Calculated properties

| Formula | Space group | Method | Result |
|---|---|---|---|
| PbS$_{2}$ | Pnnm | PET-OMat-S (machine-learned potential) | cell volume (6 atoms) 172.9 Å³ |
| Zr$_{2}$Mo$_{2}$CN | I$\bar{4}$m2 | DFT (r2SCAN) | cell volume (12 atoms) 173.0 Å³ |